{"formula": "rhombohedral Lu2Al2GaN5", "sg": "R-3m", "xc": "PBE0", "calculated bandgap energy [eV]": 2.9}
{"formula": "tetragonal VAu", "sg": "P4/mmm", "case": "-1.5% uniaxial strain along [001]", "xc": "DFT (r2SCAN)", "calculated bandgap energy [eV]": 0.0}
{"formula": "SrHI", "sg": "P4/nmm", "xc": "GW (G₀W₀@r2SCAN)", "calculated bandgap energy [eV]": 5.2}
{"formula": "orthorhombic NiIr2", "sg": "Immm", "xc": "hybrid DFT (HSE06)", "calculated bandgap energy [eV]": 0.0}